Simulation summary

ZrCu2Si2 (space group I4/mmm) by r2SCAN → ρλ figure of merit for c-axis transport 27.66 10⁻¹⁶ Ω m²
La3CoNi (space group C2/m) by r2SCAN → E_f -0.1 eV/atom
CaCoB₁₄ (space group Imma, No. 74) by r2SCAN → shortest B–B bond length 1.75 angstrom, shortest Co–B distance 2.10 angstrom, shortest Ca–B distance 2.50 angstrom
C₄H₁₂Cl₃CuN₂ (space group C2/c, No. 15) by r2SCAN+rVV10 → energy above the convex hull 105 meV atom⁻¹, cohesive energy 3.87 eV/atom, ρ 1.97 g cm⁻³
Sc4La3BiO12 (space group P1), -2% biaxial strain in the (001) plane by r2SCAN → lowest Γ-point phonon frequency excluding acoustic modes (imaginary reported as negative) 48.04 cm-1, average high-frequency dielectric constant 4.919, static refractive index n(0) averaged over directions 2.218
Y₂CoRh (space group P4/mmm, No. 123) by r2SCAN → electric field gradient (EFG) V_zz at yttrium nuclei -0.15 ×10²¹ V/m², EFG asymmetry (Y) 0.00, electric field gradient (EFG) V_zz at cobalt nuclei 0.47 ×10²¹ V/m², EFG asymmetry (Co) 0.00, Co quadrupolar coupling magnitude 4.81 MHz, maximum cobalt nuclear quadrupole resonance (NQR) frequency 1.03 MHz
B-Nb₂O₅ (space group C2/c, No. 15) by HSE06 → calculated electronic band gap 4.1 eV; vs lab value: Nb2O5 (phase not stated): band gap 3.4 eV (approximate)
zinc-blende BeTe(111)B/rhombohedral RbYS₂(0001) interface by r2SCAN+rVV10 → interfacial work of separation 0.815 J m⁻², shortest interatomic distance across the interface 1.92 angstrom, interfacial dipole shift 5.41 eV
MgPd₁₆Si₁₅ (space group Cm, No. 8) by r2SCAN → bulk elastic modulus 157 GPa
TlCrCl₃ (space group Pnma, No. 62) by r2SCAN+U+rVV10 → T_ord (mean field) 74 K, Θ_CW 26 K, magnon bandwidth 16 meV, highest magnon speed 2.8 km/s
PbVO₂(PO₄) (space group P2₁/c, No. 14) by r2SCAN → elastic stiffness constant C44 44.5 GPa, elastic stiffness constant C55 33.2 GPa, elastic stiffness constant C66 28.4 GPa, elastic stiffness constant C15 -4.6 GPa, elastic stiffness constant C25 -7.6 GPa, elastic stiffness constant C35 -1.5 GPa
hcp Al by HISS → DOS within ~0.4 eV of E_F 0.357 states/eV per atom, G_Hill 22.73 GPa, VRH-averaged elastic modulus E 62.53 GPa, elastic constant C11 122.2 GPa, elastic constant C12 60.34 GPa, elastic constant C13 65.34 GPa; vs lab value: Al (Fm-3m): shear modulus 26 GPa (typical value), Young's modulus 71 GPa (in tension)
wurtz-kesterite Li₂ZnSnSe₄, F replacing Se (F(Se)), position 2a, x/a = 0.38, y/b = 0.33, z/c = 0.25 by HSE06 → charge-state transition level (-/+) referenced to the VBM 1.47 eV, charge-state transition level (-/+) under the CBM 1.10 eV
Na2ErYS4 (space group P2/m) by r2SCAN → E_f -2.1 eV/atom
Co7Ge3 (space group C2/m) by r2SCAN → fractional change in magnetic moment per fractional change in volume 0.83, modulus of hydrostatic compression 190 GPa
R-3m Th3N4(0001) on Pnma SrZnO2(001) by r2SCAN+rVV10 → interfacial work of separation 1.74 J m⁻², shortest interatomic distance across the interface 2.08 angstrom, interfacial dipole shift 0.00 eV
SnSi₅C₆ (space group C222, No. 21) by r2SCAN+rVV10 → electron band mass 0.31 mₑ
CaHf4Se8 (space group R-3m) by r2SCAN+rVV10 → N(E_F) with SOC 0.31 per eV per atom
Zn2SnSiAs4 (space group I-42m) by r2SCAN → dE_g/dP 38.0 meV/GPa, calculated change in band gap per unit volumetric strain -2.65 eV, calculated slope of the minimum direct gap vs. ln(V/V_0) -4.33 eV, modulus of hydrostatic compression 69.8 GPa
C₄H₂Cl₂N₄O₂ (space group C2/c, No. 15), H vacancy (V(H)), 8f position, fractional coordinates 0.1, 0.07, 0.01, with the compound's decomposition products as reservoirs by r2SCAN+rVV10 with HSE06 band edges → E_form (E_F at midgap) 1.88 eV
RhNiSb (space group P4/nmm, No. 129) by PBEsol → cell volume per atom 15 Å3/atom
CsNpSF₂ (space group Cmcm, No. 63) by r2SCAN → E_f -3.0 eV/atom
CsBi₂F₇ (space group Cmmm, No. 65), (100) surface, 3.6 Å thick film by HSE06 → surface energy 0.2 J m⁻²
LiLaMg₂ (space group Cmcm, No. 63) by r2SCAN → E_f 0.0 eV/atom
HfTi₂AlC (space group P4/mmm, No. 123) by r2SCAN → N(E_F) 0.68 per eV per atom
AlGaSSe2 (space group Pmm2), 2 + 2 superlattice by PBEsol → harmonic average of the effective mass of holes over crystal directions 0.440 mₑ, median of the energy distribution of optical transitions 5.642 eV
LiInHfCl₆ (space group P3̄1c, No. 163) by r2SCAN+rVV10 → electric field gradient (EFG) V_zz at lithium nuclei -0.006 ×10²¹ V/m², EFG asymmetry (Li) 0.00, Li quadrupolar coupling magnitude 0.0056 MHz, maximum lithium nuclear quadrupole resonance (NQR) frequency 0.0028 MHz, electric field gradient (EFG) V_zz at indium nuclei -1.50 ×10²¹ V/m², EFG asymmetry (In) 0.00
SrAu₂Te₂ (space group P3̄m1, No. 164) by r2SCAN+rVV10 → average volume of strontium atoms by Bader partitioning 19.0 Å³, average volume of gold atoms by Bader partitioning 28.8 Å³, average volume of tellurium atoms by Bader partitioning 35.0 Å³
Pt3CuAl2 (space group P4/mmm) by r2SCAN → cell volume per atom 14 Å3/atom
La2Ni3RhSb4 (space group P-4m2) by r2SCAN → real permittivity ε′ at 633 nm 0.28, ε_2 at 633 nm 16
TiNiGe (space group Pnma, No. 62), (001)-plane biaxial strain: +0.75% by PBEsol (remark: without LO-TO splitting) → highest phonon wavenumber at q = 0 (without LO–TO splitting) 312 cm-1
HgCd₇Te₈ (space group F4̄3m, No. 216) by G0W0@r2SCAN → one-shot GW band gap 1.44 eV